First-principles data

orthorhombic BaZnOS (space group #63), electron transport by r2SCAN + spin-orbit coupling -> absolute Seebeck coefficient S(T = 900 K) at doping level N = 1e+18 cm⁻³ -561 uV/K, absolute Seebeck coefficient S(T = 900 K) at doping level N = 1e+19 cm⁻³ -364 uV/K, absolute Seebeck coefficient S(T = 900 K) at doping level N = 1e+20 cm⁻³ -183 uV/K
Sr2H3I (space group P-3m1), electrons by HSE06 + spin-orbit coupling -> absolute Seebeck coefficient S(T = 900 K) at doping level N = 1e+18 cm⁻³ -776 uV/K, absolute Seebeck coefficient S(T = 900 K) at doping level N = 1e+19 cm⁻³ -577 uV/K, absolute Seebeck coefficient S(T = 900 K) at doping level N = 1e+20 cm⁻³ -380 uV/K, absolute Seebeck coefficient S(T = 900 K) at doping level N = 1e+21 cm⁻³ -188 uV/K
hexagonal MgNi3B2 (space group #181), valence-band holes by r2SCAN + spin-orbit coupling (remark: The undoped crystal's own electrons and holes change the coefficient by 10 μV/K or more up to 10²¹ per cm³ at 300 K, up to 10²¹ at 600 K and up to 10²¹ at 900 K, and the second set's often at heavier doping and lower temperature too. Those values hang on the overlap, and on giving electrons and holes the same relaxation time. r2SCAN can close a real gap) -> absolute Seebeck coefficient S(T = 900 K) at doping level N = 1e+18 cm⁻³ 26 uV/K, absolute Seebeck coefficient S(T = 900 K) at doping level N = 1e+19 cm⁻³ 26 uV/K, absolute Seebeck coefficient S(T = 900 K) at doping level N = 1e+20 cm⁻³ 28 uV/K, absolute Seebeck coefficient S(T = 900 K) at doping level N = 1e+21 cm⁻³ 38 uV/K
monoclinic BiRuTe (space group #14), valence-band holes by HSE06 + spin-orbit coupling -> absolute Seebeck coefficient S(T = 900 K) at doping level N = 1e+18 cm⁻³ 228 uV/K, absolute Seebeck coefficient S(T = 900 K) at doping level N = 1e+19 cm⁻³ 454 uV/K, absolute Seebeck coefficient S(T = 900 K) at doping level N = 1e+20 cm⁻³ 295 uV/K, absolute Seebeck coefficient S(T = 900 K) at doping level N = 1e+21 cm⁻³ 129 uV/K
monoclinic YBiO4 (space group #13), electron transport by r2SCAN + spin-orbit coupling -> absolute Seebeck coefficient S(T = 900 K) at doping level N = 1e+18 cm⁻³ -530 uV/K, absolute Seebeck coefficient S(T = 900 K) at doping level N = 1e+19 cm⁻³ -336 uV/K, absolute Seebeck coefficient S(T = 900 K) at doping level N = 1e+20 cm⁻³ -158 uV/K
tetragonal PbO, electron transport by r2SCAN + spin-orbit coupling -> absolute Seebeck coefficient S(T = 900 K) at doping level N = 1e+18 cm⁻³ -564 uV/K, absolute Seebeck coefficient S(T = 900 K) at doping level N = 1e+19 cm⁻³ -367 uV/K, absolute Seebeck coefficient S(T = 900 K) at doping level N = 1e+20 cm⁻³ -181 uV/K
monoclinic Cs2SnSe3 (space group #12), electron transport by HSE06 + spin-orbit coupling -> absolute Seebeck coefficient S(T = 900 K) at doping level N = 1e+18 cm⁻³ -693 uV/K, absolute Seebeck coefficient S(T = 900 K) at doping level N = 1e+19 cm⁻³ -495 uV/K, absolute Seebeck coefficient S(T = 900 K) at doping level N = 1e+20 cm⁻³ -301 uV/K, absolute Seebeck coefficient S(T = 900 K) at doping level N = 1e+21 cm⁻³ -125 uV/K
monoclinic Cu2Al2SeS3 (space group #5), electron transport by r2SCAN + spin-orbit coupling -> absolute Seebeck coefficient S(T = 900 K) at doping level N = 1e+18 cm⁻³ -546 uV/K, absolute Seebeck coefficient S(T = 900 K) at doping level N = 1e+19 cm⁻³ -354 uV/K, absolute Seebeck coefficient S(T = 900 K) at doping level N = 1e+20 cm⁻³ -197 uV/K, absolute Seebeck coefficient S(T = 900 K) at doping level N = 1e+21 cm⁻³ -87 uV/K
tetragonal Cu2MgSnTe4 (space group #82), electron transport by HSE06 + spin-orbit coupling -> absolute Seebeck coefficient S(T = 900 K) at doping level N = 1e+18 cm⁻³ -176 uV/K, absolute Seebeck coefficient S(T = 900 K) at doping level N = 1e+19 cm⁻³ -339 uV/K, absolute Seebeck coefficient S(T = 900 K) at doping level N = 1e+20 cm⁻³ -191 uV/K, absolute Seebeck coefficient S(T = 900 K) at doping level N = 1e+21 cm⁻³ -84 uV/K
Ta2Rh2InSb (space group I-42d), holes by r2SCAN + spin-orbit coupling (remark: The undoped crystal's own electrons and holes change the coefficient by 10 μV/K or more up to 10¹⁹ per cm³ at 900 K, and the second set's often at heavier doping and lower temperature too. Those values hang on the gap, and on giving electrons and holes the same relaxation time. HSE06 gives these bands a gap of 1.21 eV) -> absolute Seebeck coefficient S(T = 900 K) at doping level N = 1e+18 cm⁻³ 202 uV/K, absolute Seebeck coefficient S(T = 900 K) at doping level N = 1e+19 cm⁻³ 492 uV/K, absolute Seebeck coefficient S(T = 900 K) at doping level N = 1e+20 cm⁻³ 314 uV/K, absolute Seebeck coefficient S(T = 900 K) at doping level N = 1e+21 cm⁻³ 159 uV/K
defect chalcopyrite ZnGa2Te4 (space group #82), electron transport by r2SCAN + spin-orbit coupling -> absolute Seebeck coefficient S(T = 900 K) at doping level N = 1e+18 cm⁻³ -640 uV/K, absolute Seebeck coefficient S(T = 900 K) at doping level N = 1e+19 cm⁻³ -448 uV/K, absolute Seebeck coefficient S(T = 900 K) at doping level N = 1e+20 cm⁻³ -260 uV/K, absolute Seebeck coefficient S(T = 900 K) at doping level N = 1e+21 cm⁻³ -113 uV/K
triclinic ZnGaAlTe2Se2 (space group #1), electron transport by r2SCAN + spin-orbit coupling -> absolute Seebeck coefficient S(T = 900 K) at doping level N = 1e+18 cm⁻³ -613 uV/K, absolute Seebeck coefficient S(T = 900 K) at doping level N = 1e+19 cm⁻³ -417 uV/K, absolute Seebeck coefficient S(T = 900 K) at doping level N = 1e+20 cm⁻³ -239 uV/K, absolute Seebeck coefficient S(T = 900 K) at doping level N = 1e+21 cm⁻³ -108 uV/K
α-BeI2 (space group #72), electron transport by r2SCAN + spin-orbit coupling -> absolute Seebeck coefficient S(T = 900 K) at doping level N = 1e+18 cm⁻³ -663 uV/K, absolute Seebeck coefficient S(T = 900 K) at doping level N = 1e+19 cm⁻³ -465 uV/K, absolute Seebeck coefficient S(T = 900 K) at doping level N = 1e+20 cm⁻³ -270 uV/K, absolute Seebeck coefficient S(T = 900 K) at doping level N = 1e+21 cm⁻³ -108 uV/K
Ba3P4 (space group Fdd2), electrons by HSE06 + spin-orbit coupling -> absolute Seebeck coefficient S(T = 900 K) at doping level N = 1e+18 cm⁻³ -644 uV/K, absolute Seebeck coefficient S(T = 900 K) at doping level N = 1e+19 cm⁻³ -471 uV/K, absolute Seebeck coefficient S(T = 900 K) at doping level N = 1e+20 cm⁻³ -277 uV/K, absolute Seebeck coefficient S(T = 900 K) at doping level N = 1e+21 cm⁻³ -106 uV/K
triclinic Ba2ZnB6O12 (space group #2), electron transport by r2SCAN + spin-orbit coupling -> absolute Seebeck coefficient S(T = 900 K) at doping level N = 1e+18 cm⁻³ -578 uV/K, absolute Seebeck coefficient S(T = 900 K) at doping level N = 1e+19 cm⁻³ -380 uV/K, absolute Seebeck coefficient S(T = 900 K) at doping level N = 1e+20 cm⁻³ -190 uV/K, absolute Seebeck coefficient S(T = 900 K) at doping level N = 1e+21 cm⁻³ -40 uV/K
Cd2SiO4 (space group Fddd), holes by r2SCAN + spin-orbit coupling -> absolute Seebeck coefficient S(T = 900 K) at doping level N = 1e+18 cm⁻³ 885 uV/K, absolute Seebeck coefficient S(T = 900 K) at doping level N = 1e+19 cm⁻³ 686 uV/K, absolute Seebeck coefficient S(T = 900 K) at doping level N = 1e+20 cm⁻³ 488 uV/K, absolute Seebeck coefficient S(T = 900 K) at doping level N = 1e+21 cm⁻³ 292 uV/K